Computed values

We ran r2SCAN on triclinic Zn₃CdAs₄O₁₄ (space group P1) and found that its mean distance from Cd to its 5 nearest neighbours is 2.280 Å.